Simulation summary

In the lab, NbFe2 (P63/mmc) shows a formation enthalpy of -14.7 kcal/mol (298 K). When C14 Laves phase NbFe2 (space group P63/mmc) is calculated with RPBE, the E$_{form}$ is -0.13 eV per atom.

When BaSrIn2P2 (space group P-3m1) is calculated with RPA@r²SCAN, the E$_{form}$ is -0.74 eV per atom.